Computed values

| Crystal | Symmetry | Functional | Result |
|---|---|---|---|
| C16H22O14P4Pr2 | P-1 | r2SCAN+rVV10 | number of electrons in occupied 5d states per Pr atom 1.1; normalized first moment of the occupied Pr 5d projected density of states about the VBM -4.05 eV; number of electrons in occupied 1s states per H atom 0.6; normalized first moment of the occupied H 1s projected density of states about the VBM -5.80 eV; number of electrons in occupied 2p states per C atom 3.0; normalized first moment of the occupied C 2p projected density of states about the VBM -4.51 eV |
| CdAs | Pbca | r²SCAN | number of electrons in occupied 4d states per Cd atom 10; normalized first moment of the occupied Cd 4d projected density of states about the VBM -8.97 eV; number of electrons in occupied 4s states per As atom 1.8; normalized first moment of the occupied As 4s projected density of states about the VBM -10.92 eV; number of electrons in occupied 4p states per As atom 4.1; normalized first moment of the occupied As 4p projected density of states about the VBM -2.83 eV |
| Ta2IrSi2 | C2/m | r²SCAN | number of electrons in occupied 5d states per Ta atom 4.1; Ta 5d-band center vs. E_F (occupied states) -2.96 eV; number of electrons in occupied 5d states per Ir atom 8.1; Ir 5d-band center vs. E_F (occupied states) -4.13 eV; number of electrons in occupied 3p states per Si atom 2.9; Si 3p-band center vs. E_F (occupied states) -4.92 eV |
| Sc2RuGe | P4/mmm | r²SCAN | number of electrons in occupied 4p states per Ge atom 3.1; Ge 4p-band center vs. E_F (occupied states) -3.08 eV |
| Au10In3 | P63/m | r²SCAN | number of electrons in occupied 5d states per Au atom 9.7; Au 5d-band center vs. E_F (occupied states) -4.69 eV; number of electrons in occupied 5s states per In atom 1.3; In 5s-band center vs. E_F (occupied states) -6.27 eV; number of electrons in occupied 5p states per In atom 2.4; In 5p-band center vs. E_F (occupied states) -4.26 eV |
| C7H11KO9S | P-1 | r2SCAN+rVV10 | number of electrons in occupied 2p states per O atom 4.9; normalized first moment of the occupied O 2p projected density of states about the VBM -3.95 eV; number of electrons in occupied 3p states per S atom 1.5; normalized first moment of the occupied S 3p projected density of states about the VBM -7.00 eV |
| FeCo3Ga2 | P4/mmm | r²SCAN | number of electrons in occupied 4p states per Ga atom 2.5; Ga 4p-band center vs. E_F (occupied states) -4.52 eV |
| TlNF | P21/c | r2SCAN+rVV10 | number of electrons in occupied 6s states per Tl atom 1.7; normalized first moment of the occupied Tl 6s projected density of states about the VBM -2.24 eV; number of electrons in occupied 6p states per Tl atom 0.6; normalized first moment of the occupied Tl 6p projected density of states about the VBM -2.45 eV; number of electrons in occupied 2p states per N atom 3.0; normalized first moment of the occupied N 2p projected density of states about the VBM -5.92 eV |
| CaRu2Ge2 | I4/mmm | r²SCAN | number of electrons in occupied 4d states per Ru atom 7.6; Ru 4d-band center vs. E_F (occupied states) -2.09 eV; number of electrons in occupied 4s states per Ge atom 1.4; Ge 4s-band center vs. E_F (occupied states) -9.13 eV; number of electrons in occupied 4p states per Ge atom 2.9; Ge 4p-band center vs. E_F (occupied states) -3.33 eV |
| LaY2Ag | P4mm | r²SCAN | number of electrons in occupied 5d states per La atom 2.4; La 5d-band center vs. E_F (occupied states) -1.18 eV; number of electrons in occupied 4f states per La atom 0.1; La 4f-band center vs. E_F (occupied states) -0.86 eV; number of electrons in occupied 4d states per Y atom 2.0; Y 4d-band center vs. E_F (occupied states) -1.04 eV |
| LaRh3Si2 | P6/mmm | r²SCAN | number of electrons in occupied 3p states per Si atom 2.6; Si 3p-band center vs. E_F (occupied states) -4.13 eV |
| RbMn(SO4)2 | C2/m | r2SCAN+U | number of electrons in occupied 4p states per Rb atom 6.0; normalized first moment of the occupied Rb 4p projected density of states about the VBM -8.29 eV; number of electrons in occupied 3d states per Mn atom 4.9; normalized first moment of the occupied Mn 3d projected density of states about the VBM -3.44 eV; number of electrons in occupied 3p states per S atom 1.2; normalized first moment of the occupied S 3p projected density of states about the VBM -6.48 eV |
| La4SnGeN | Cmcm | r²SCAN | number of electrons in occupied 5d states per La atom 1.8; La 5d-band center vs. E_F (occupied states) -2.19 eV; number of electrons in occupied 4f states per La atom 0.2; La 4f-band center vs. E_F (occupied states) -1.92 eV; number of electrons in occupied 5s states per Sn atom 1.4; Sn 5s-band center vs. E_F (occupied states) -7.10 eV |
| TlMgTeI | P3m1 | r2SCAN+rVV10 | number of electrons in occupied 6s states per Tl atom 2.0; normalized first moment of the occupied Tl 6s projected density of states about the VBM -4.56 eV; number of electrons in occupied 6p states per Tl atom 1.0; number of electrons in occupied 5s states per Te atom 1.8; normalized first moment of the occupied Te 5s projected density of states about the VBM -10.30 eV; number of electrons in occupied 5p states per Te atom 5.1 |
| ScZrRh6 | P63/mmc | r²SCAN | number of electrons in occupied 3d states per Sc atom 1.8; Sc 3d-band center vs. E_F (occupied states) -2.57 eV; number of electrons in occupied 4d states per Zr atom 2.9; Zr 4d-band center vs. E_F (occupied states) -2.85 eV; number of electrons in occupied 4d states per Rh atom 8.3; Rh 4d-band center vs. E_F (occupied states) -2.63 eV |
| BaMgIn | Imm2 | r²SCAN | number of electrons in occupied 5p states per Ba atom 6.0; Ba 5p-band center vs. E_F (occupied states) -14.01 eV; number of electrons in occupied 5s states per In atom 1.6; In 5s-band center vs. E_F (occupied states) -5.18 eV; number of electrons in occupied 5p states per In atom 3.3; In 5p-band center vs. E_F (occupied states) -1.29 eV |